Computed values

Task: estimate the RPBE result for NiO in No. 225.
Answer: Ni spin moment 1.41 μB
Experiment gives it an ordered moment of 1.8 μB (for Ni, neutron diffraction).